First-principles data

Task: estimate the r2SCAN+rVV10 result for monoclinic Cu2MnSnTeSe3 (space group No. 8).
Answer: band centre from the valence band top (filled shells, Se 4p) -3.76 eV

Task: estimate the G0W0 from r2SCAN result for triclinic Sc4In2O9 (space group No. 2) (gap: G0W0).
Answer: theoretical least direct gap by G0W0, before the exciton 5.53 eV

Q: What does r2SCAN + spin-orbit coupling give for triclinic AsS2 (space group No. 2)?
A: The undoped Seebeck coefficient (900 K) is 19 μV/K.

Q: What does HSE06 give for orthorhombic NaSrBr2Cl (space group No. 63)?
A: The theoretical least direct gap is 5.67 eV and the theoretical band gap with spin-orbit coupling is 5.60 eV.

Task: estimate the r²SCAN result for tetragonal Pd5GaP (space group No. 123).
Answer: states at the Fermi level per eV per atom of its element (Pd 4d) 0.082, states at the Fermi level per eV per atom of its element (Ga 4s) 0.038, states at the Fermi level per eV per atom of its element (Ga 4p) 0.13 and states at the Fermi level per eV per atom of its element (P 3p) 0.14

Task: estimate the r²SCAN result for tetragonal CaPt4Ga2 (space group No. 136).
Answer: theoretical band gap 0.00 eV

Q: What does r²SCAN give for orthorhombic Nb8Pd (space group No. 69)?
A: The elastic constant (C44) is 52.2 GPa, the elastic constant (C55) is 70.3 GPa and the elastic constant (C66) is 41.4 GPa.

Q: What does PET-OMat-S (machine-learned potential) give for tetragonal HgCu4 (space group No. 87) (uniaxial strain ε = -2% along [110])?
A: The lowest optical phonon at the zone centre (negative if imaginary) is 94.82 cm⁻¹.

Q: What does r2SCAN and r2SCAN+rVV10 give for monoclinic BaSiSe3 (space group No. 12)?
A: The electronic permittivity is 5.53, the ionic permittivity is 8.67, the refractive index is 2.35, the birefringence is 0.206, the reflectance below the gap is 0.162 and the electronic polarisability is 20.3 Å³ per formula unit.

Task: estimate the r²SCAN result for tetragonal SrCr2C2 (space group No. 139) (under biaxial strain of +1% in the (001) plane, other dimensions fixed).
Answer: mean distance to the nearest neighbour 2.256 Å, shortest distance from Sr to its first shell of neighbours 3.262 Å and longest distance from Sr to its first shell of neighbours 3.713 Å

Q: What does r²SCAN give for cubic TaVMn4 (space group No. 216)?
A: The interband ε2 (0.5 eV) is 92, the interband ε2 (0.75 eV) is 75, the interband ε2 (1 eV) is 57, the interband ε2 (1.25 eV) is 42, the interband ε2 (1.5 eV) is 39 and the interband ε2 (2 eV) is 29.

Q: What does HSE06 give for trigonal KCdRuCl6 (space group No. 149)?
A: The sizes of the largest moments within atomic spheres (Ru) is 0.77 μB.

Task: estimate the LDA result for tetragonal ordered Ge0.5SiSn0.5C (space group No. 119) (remark: without LO-TO splitting).
Answer: highest zone-center phonon frequency 632 cm⁻¹

Q: What does r²SCAN give for Hf2Ga (space group P63/mmc)?
A: The plasma frequency is 4.17 eV, the rms Fermi velocity is 3.81 ×10⁵ m/s, the resistivity times mean free path is 11.6 ×10⁻¹⁶ Ω m², the lowest plasma frequency is 3.35 eV, the highest plasma frequency is 5.45 eV and the resistivity times mean free path along best axis is 7.45 ×10⁻¹⁶ Ω m².

Q: What does r²SCAN give for the (101) face of tetragonal LaCuOTe (lanthanum copper oxytelluride) (space group No. 129) (terminated by Te over CuO, from the bulk band edges)?
A: The surface electron affinity is 2.92 eV.

Task: estimate the r²SCAN result for hexagonal Sc4SbS3 (space group No. 194).
Answer: formation energy -1.84 eV per atom

Q: What does HSE06 + spin-orbit coupling give for electrons in rhombohedral Sc2Se3 (scandium sesquiselenide) (space group No. 148)?
A: The Seebeck coefficient at 900 K (doping 1e+18 per cm³) is -748 μV/K, the Seebeck coefficient at 900 K (doping 1e+19 per cm³) is -550 μV/K, the Seebeck coefficient at 900 K (doping 1e+20 per cm³) is -351 μV/K and the Seebeck coefficient at 900 K (doping 1e+21 per cm³) is -150 μV/K.

Q: What does mBJ give for orthorhombic ordered Cd0.5Zn0.5Te (space group No. 33)?
A: The hole mass (harmonic mean over directions) is 0.376 m_e.

Q: What does r2SCAN+U give for monoclinic Ba5V5O14 (space group No. 12)?
A: The hole mass (along a) is 1.4 m_e, the hole mass (along b) is 2.3 m_e and the hole mass (along c) is 40 m_e.

Task: estimate the r²SCAN result for VNiAs (space group Pnma).
Answer: field gradient Vzz (V) -1.50 ×10²¹ V/m², field gradient's asymmetry (V) 0.49, quadrupole coupling size (V) 1.88 MHz, highest NQR line (V) 0.394 MHz, field gradient Vzz (Ni) 1.41 ×10²¹ V/m² and field gradient's asymmetry (Ni) 0.55

Task: estimate the r2SCAN+rVV10 result for a random alloy of B0.967V0.033N (space group No. 194) (remark: The cell didn't keep the structure that is given, since its atoms moved up to 1.1 Å from their sites, so its values are those of a distorted form).
Answer: mean sizes of spin moments in atomic spheres (V) 1.29 μB

Q: What does rev-vdW-DF2 give for RbSrCl2Br (space group P4/mbm)?
A: The theoretical band gap is 4.45 eV.

Task: estimate the r2SCAN+rVV10 result for BaTm2Se4 (space group Pnma).
Answer: mean phonon frequency (Ba) 91 cm-1, mean phonon frequency (Tm) 102 cm-1 and mean phonon frequency (Se) 139 cm-1

Task: estimate the r²SCAN result for the (120) face of orthorhombic Nb3GaSi (space group No. 65).
Answer: work function 4.26 eV